Within r2SCAN, PrW4Si2 (Cmmm) (remark: 4f moments left out) is found to have a magnetic moment per formula unit of 0.00 μB.